compound, symmetry, method, colour parameter L*, a* coordinate in CIELAB color space, b* value, CIELAB chroma C*
LaRhPtIn₂, P4/nmm, r2SCAN, 77, -3, 5, 6
LaCu₂Zn₅, Immm, r2SCAN, 86, 0.00, 3, 3
Ti5WSn2, I4/mmm, r2SCAN, 77, -1, 0.00, 1
Sc₃Co₂Ge₃, Cmcm, r2SCAN, 73, 3, 2, 4
Cu3Au-type PdAu₃, -, r2SCAN, 77, 7, -1, 7
Zr₂C, R3̄m, r2SCAN, 71, 1, 10, 10